DFT results

When Rb$_3$Ta$_2$AsS$_{11}$ (Cc, monoclinic) is calculated with RPBE (remark: it relaxed far from the starting structure), the cell volume (68 atoms) is 2260 Å³ and the volume per atom is 33.23 Å³.

When AlGaO3 (C2/c) is calculated with PET-OMAD-S (machine-learned potential), the cell volume is 394.2 Å³ and the number of atoms in the cell is 40.

We ran PBEsol+U on EuCa2Zn2 (Cmmm) and found that its cell volume (10 atoms) is 295.3 Å³ and its volume per atom is 29.53 Å³.

We ran r2SCAN on the titanium vanadium cobalt silicide TiVCo$_4$Si$_2$ (P4/mmm, tetragonal) and found that its cell volume (Z = 1) is 91.36 Å³.

We ran r2SCAN on PbY$_6$Ge$_2$S$_{14}$ (P3, trigonal) and found that its cell volume is 502.6 Å³, its number of formula units Z is 1 and its volume per atom is 21.85 Å³.

When AgMoPO$_4$F$_2$ (P$\bar{1}$, triclinic) is calculated with r2SCAN+rVV10, the cell volume is 963.4 Å³ and the number of formula units Z is 8.

We ran r2SCAN+rVV10 on C$_{10}$H$_9$I$_3$N$_2$ (P$\bar{1}$, triclinic) and found that its cell volume (48 atoms) is 658.6 Å³.

We ran SevenNet-0 (machine-learned potential) on CoPtNi$_3$Al$_3$ intermetallic (Pm, monoclinic) and found that its cell volume (8 atoms) is 97.61 Å³.

When the gallium indium nitride Ga$_4$InN$_5$ (R$\bar{3}$m, rhombohedral) is calculated with PBEsol, the cell volume (hexagonal axes) is 300.5 Å³ and the number of formula units Z is 3.

We ran r2SCAN+D3 on lacunar spinel GaNb$_4$S$_8$ and found that its cell volume (Z = 4) is 990.6 Å³ and its volume per atom is 19.05 Å³.

We ran r2SCAN on BeSi$_2$CN$_2$ (Cm, monoclinic) and found that its cell volume is 108.6 Å³ and its number of formula units Z is 2.

We ran optB88-vdW on NbWSe$_3$Te (P3m1, trigonal) and found that its cell volume (Z = 1) is 140.6 Å³.

When the nickel iridium aluminum silicide Ni$_3$Ir$_5$Al$_3$Si$_5$ (P1, triclinic) is calculated with r2SCAN, the cell volume (16 atoms) is 205.1 Å³ and the volume per atom is 12.82 Å³.

When the copper zinc gallium telluride CuZn$_2$GaTe$_4$ (I$\bar{4}$2m, tetragonal) is calculated with r2SCAN, the cell volume (Z = 2) is 446.9 Å³.

When the lithium chromium oxide Li$_4$Cr$_5$O$_{10}$ (R$\bar{3}$m, rhombohedral) is calculated with r2SCAN, the cell volume (hexagonal axes) is 520.4 Å³ and the number of atoms in the cell is 57.

We ran r2SCAN on Y$_5$Ir$_2$Ga intermetallic (I4/mcm, tetragonal) and found that its cell volume is 785.6 Å³ and its number of formula units Z is 4.

We ran LDA on SiH$_8$ (I$\bar{4}$m2, tetragonal) and found that its cell volume (Z = 2) is 144.5 Å³.

We ran AM05 on In$_2$GeSTe$_2$ (P3m1, trigonal) and found that its cell volume (Z = 1) is 155.1 Å³ and its volume per atom is 25.86 Å³.

When C$_{17}$H$_{12}$I$_2$N$_2$O$_2$ (C2, monoclinic) is calculated with r2SCAN+rVV10, the cell volume (Z = 4) is 1551 Å³.

When La$_2$AgIn$_2$ intermetallic (C2/m, monoclinic) is calculated with r2SCAN, the cell volume is 582.4 Å³ and the number of atoms in the cell is 20.

We ran vdW-DF3-opt2 on the indium lead chloride In$_2$PbCl$_6$ (R3, rhombohedral) and found that its cell volume (hexagonal axes, 27 atoms) is 745.9 Å³.

We ran optB88-vdW on the lithium telluride Li$_3$Te$_2$ (P4mm, tetragonal) and found that its cell volume is 122.6 Å³ and its number of formula units Z is 1.

We ran SCAN+rVV10 on TaNb3Mo4 (Pmmm) and found that its cell volume is 131.6 Å³ and its number of atoms in the cell is 8.

We ran rev-vdW-DF2 on Na$_2$GeBr$_4$ (Cmmm, orthorhombic) and found that its cell volume is 416.3 Å³ and its number of formula units Z is 2.

When PtPb intermetallic (P6$_3$/mmc, hexagonal) is calculated with SevenNet-0 (machine-learned potential), the cell volume (4 atoms) is 92.21 Å³.

When CaMg$_2$BN$_3$ (I4/mmm, tetragonal) is calculated with PET-OMAD-S (machine-learned potential), the cell volume is 336.9 Å³, the number of formula units Z is 4 and the volume per atom is 12.03 Å³.

We ran PBEsol on LiCNS (P6$_3$mc, hexagonal) and found that its cell volume (8 atoms) is 162.4 Å³ and its volume per atom is 20.31 Å³.

We ran CHGNet 0.3.0 (machine-learned potential) on ordered Cd$_{0.5}$Mg$_{0.5}$S (P3m1, trigonal) and found that its cell volume is 197.9 Å³ and its number of atoms in the cell is 8.

We ran r2SCAN+rVV10 on the scandium bismuth phosphide Sc$_2$BiP (P6$_3$/mmc, hexagonal) and found that its cell volume is 179.3 Å³ and its number of atoms in the cell is 8.

We ran MACE-MPA-0 (machine-learned potential) on PtCo2NiAl4 (P4/mmm) and found that its cell volume is 99.43 Å³ and its number of atoms in the cell is 8.

When the hafnium zirconium sulfide HfZrS$_4$ (P$\bar{3}$m1, trigonal) is calculated with SevenNet-0+D3(BJ) (machine-learned potential), the cell volume is 129.7 Å³, the number of formula units Z is 1 and the volume per atom is 21.61 Å³.

When Bi4AsO4I (C2/m) is calculated with SevenNet-0 (machine-learned potential), the cell volume (Z = 2) is 411.3 Å³.